First-principles data

Formula & Space group & Functional & Result \\
\hline
BMg3N3 & #123 & PET-MAD-S 1.6 (machine-learned potential) & unit cell volume (7 atoms) 74.89 Å³ \\
rock-salt CNb & #225 & r2SCAN & volume of the conventional unit cell (8 atoms) 90.02 Å³ \\
GeSi4C5 & I-4m2 & r2SCAN & volume of the unit cell 212.7 Å³; number of formula units Z 2; volume per atom 10.64 Å³ \\
Ca4Lu2O7 & P-1 & r2SCAN & cell volume V 186.0 Å³; number of atoms in the cell 13 \\
BaIn2O12P3Rb & #198 & HSE06 & cell volume V 1070 Å³; number of atoms in the cell 76; volume per atom 14.08 Å³ \\
CrGeS3SeTl & #2 & r2SCAN & unit cell volume (Z = 2) 364.6 Å³ \\
Ba2BiK2Sb & #99 & PET-OMAD-S (machine-learned potential) & cell volume V (Z = 1) 290.8 Å³ \\
AsLa2O8P & #82 & r2SCAN & volume of the unit cell 308.7 Å³; number of atoms in the cell 24 \\
AsCdIMg3Se2 & #1 & PBEsol & volume of the conventional unit cell 230.9 Å³; number of formula units Z 1 \\
AgMgSc2 & #225 & PET-OMat-S (machine-learned potential) & unit cell volume 343.4 Å³; number of formula units Z 4 \\
cubic O3PbZr & #221 & MACE-MPA-0 (machine-learned potential) & volume of the unit cell (Z = 1) 74.46 Å³ \\
Fe2SbTe & #187 & PET-OMat-S (machine-learned potential) & unit cell volume 72.50 Å³; number of atoms in the cell 4 \\